First-principles data

- Ta2Co5ZnB2 (P4/mbm): r2SCAN electron occupation of the 2p subshell per boron atom 2.8, boron 2p band centre (filled states only, Fermi level at zero) -4.63 eV